Simulation summary

Q: What does r2SCAN+rVV10 give for Ta₃NbCr₂ (P4/mmm)?
A: The volume of the unit cell is 93.96 Å³ and the number of atoms in the cell is 6.